{"formula": "Sr2La2MgTi3O12", "sg": "P1", "xc": "r²SCAN", "maximum polar-mode LO frequency ω_LO [cm⁻¹]": 784}
{"formula": "yttrium copper magnesium selenide (YCuMgSe3)", "sg": "P21/m", "xc": "r²SCAN", "maximum polar-mode LO frequency ω_LO [cm⁻¹]": 278}
{"formula": "strontium gallium oxide (Sr5Ga6O14)", "sg": "P21/c", "xc": "r²SCAN", "maximum polar-mode LO frequency ω_LO [cm⁻¹]": 766}
{"formula": "InS (indium monosulfide)", "sg": "R-3m", "xc": "r2SCAN and r2SCAN+rVV10", "maximum polar-mode LO frequency ω_LO [cm⁻¹]": 316}